When La6N4SeS in C2/m is calculated with r2SCAN meta-GGA, the frequency of the lowest Γ-point optical mode (negative values denote imaginary frequencies) is 76.11 cm-1.

When BSi<sub>2</sub>As in I-42d (under 4.5 GPa pressure) is calculated with GGA-PBEsol, the frequency of the lowest Γ-point optical mode (negative values denote imaginary frequencies) is 140.5 cm-1.

When TaMo5 in Cmmm (at 5 GPa) is calculated with PET-OMat-S (machine-learned potential), the frequency of the lowest Γ-point optical mode (negative values denote imaginary frequencies) is 158.2 cm-1.

When cobalt monosilicide in Pnma is calculated with HSE06 hybrid DFT, the frequency of the lowest Γ-point optical mode (negative values denote imaginary frequencies) is 138.8 cm-1.

When K<sub>2</sub>SrSnS<sub>4</sub> in I-42m is calculated with SevenNet-0+D3(BJ) (machine-learned potential), the frequency of the lowest Γ-point optical mode (negative values denote imaginary frequencies) is 62.00 cm-1.

We ran GGA-PBEsol on Cu<sub>2</sub>Ag<sub>6</sub>In in Immm and found that its frequency of the lowest Γ-point optical mode (negative values denote imaginary frequencies) is 78.87 cm-1.

We ran r2SCAN meta-GGA on Fe<sub>4</sub>Al<sub>3</sub> in I4/mmm and found that its frequency of the lowest Γ-point optical mode (negative values denote imaginary frequencies) is 136.8 cm-1.

When PdSn2 in Fm-3m (+1.5% uniaxial strain along [001]) is calculated with GGA-PBEsol, the frequency of the lowest Γ-point optical mode (negative values denote imaginary frequencies) is 123.5 cm-1.

We ran MACE-MPA-0 (machine-learned potential) on TaRhRu<sub>2</sub> in I-4m2 and found that its frequency of the lowest Γ-point optical mode (negative values denote imaginary frequencies) is 95.48 cm-1.

When calcium indate in Fd-3m (under biaxial strain of -1.2% in the (001) plane) is calculated with HSE06 hybrid DFT, the frequency of the lowest Γ-point optical mode (negative values denote imaginary frequencies) is 94.66 cm-1.

When Ti3CoIr2Al6 in Cmmm (at 20 GPa) is calculated with PET-OMAD-S (machine-learned potential), the frequency of the lowest Γ-point optical mode (negative values denote imaginary frequencies) is 121.3 cm-1.

When NbTi2Mo5 in I4/mmm is calculated with PET-OMAD-S (machine-learned potential), the frequency of the lowest Γ-point optical mode (negative values denote imaginary frequencies) is 163.1 cm-1.

When MgHgZnSe3 in P3m1 (-2% biaxial strain in the (11-20) plane) is calculated with GGA-PBEsol, the frequency of the lowest Γ-point optical mode (negative values denote imaginary frequencies) is 24.35 cm-1.

We ran r²SCAN+D3(BJ) on TiPt<sub>3</sub>S<sub>3</sub>Se<sub>5</sub> in Pm and found that its frequency of the lowest Γ-point optical mode (negative values denote imaginary frequencies) is 25.54 cm-1.

When stannite-type CZTSe is calculated with GGA-PBEsol, the frequency of the lowest Γ-point optical mode (negative values denote imaginary frequencies) is 56.18 cm-1.

We ran GGA-PBEsol on PtPdNi<sub>2</sub>Si<sub>2</sub> in P4mm and found that its frequency of the lowest Γ-point optical mode (negative values denote imaginary frequencies) is 107.1 cm-1.

When Sr<sub>2</sub>AgCu in R3m is calculated with GGA-PBEsol, the frequency of the lowest Γ-point optical mode (negative values denote imaginary frequencies) is 72.56 cm-1, the basal-plane resistivity due to electron-phonon scattering at room temperature is 12.34 μΩ cm, the phonon-limited resistivity along the c axis at room temperature is 12.87 μΩ cm, the e-ph coupling constant is 0.164 and the electronic mean free path at room temperature is 16.61 nm.

We ran GGA-PBEsol on Co2GaBiO6 in R3 (remark: not the ground state) and found that its frequency of the lowest Γ-point optical mode (negative values denote imaginary frequencies) is 118.6 cm-1.

In experiments on AlP (F-43m) at ambient pressure, the thermal conductivity is 0.9 W/(cm K) (300 K). In experiments on AlP (sphalerite, F-43m) at ambient pressure, the thermal conductivity is 92 W/(m K) (300 K). In experiments on AlP (zincblende, F-43m) at ambient pressure, the thermal conductivity is 0.9 W/(cm K). We ran r2SCAN meta-GGA on wurtzite aluminum phosphide (under 1.5 GPa pressure) and found that its frequency of the lowest Γ-point optical mode (negative values denote imaginary frequencies) is 109.4 cm-1, its mean phonon thermal conductivity κ<sub>ph</sub> at a temperature of 300 K is 100.2 W/(m K), its lattice contribution to the thermal conductivity normal to the c axis at room temperature is 102.7 W/(m K), its lattice thermal conductivity in the c direction at room temperature is 95.19 W/(m K) and its Tr(κ<sub>L</sub>)/3 at room temperature with zero isotopic mass variance is 100.2 W/(m K).

When Cd<sub>3</sub>Be<sub>2</sub>S<sub>3</sub>Te<sub>2</sub> in I-4m2 is calculated with GGA-PBEsol, the frequency of the lowest Γ-point optical mode (negative values denote imaginary frequencies) is 34.98 cm-1.

We ran HSE06 hybrid DFT on ZrRuNiGa in F-43m and found that its frequency of the lowest Γ-point optical mode (negative values denote imaginary frequencies) is 165.4 cm-1.

We ran MEAM (force field) on Ti<sub>3</sub>Co in Immm (shear strain of +1.5% between the [100] and [001] directions) (remark: doubtful: it relaxed to a cell whose proportions differ from the given one's by over 8%) and found that its frequency of the lowest Γ-point optical mode (negative values denote imaginary frequencies) is 122.8 cm-1.

When SiSTe in R-3m (under biaxial strain of +0.75% in the (0001) plane) is calculated with HSE06+D3(BJ), the frequency of the lowest Γ-point optical mode (negative values denote imaginary frequencies) is 30.98 cm-1.

We ran HSE06 hybrid DFT on D022 tantalum trialuminide in I4/mmm (-1.5% (100) biaxial strain, out-of-plane dimension fixed) and found that its frequency of the lowest Γ-point optical mode (negative values denote imaginary frequencies) is 173.5 cm-1.